formula & space group & theory & result \\
\hline
monoclinic gallium phosphide & C2/m & r2SCAN & conventional cell volume (Z = 4) 162.7 Å³ \\
tetragonal NiPd2V & P4/mmm & SevenNet-l3i5 (machine-learned potential) & cell volume V (Z = 1) 56.47 Å³; volume per atom 14.12 Å³ \\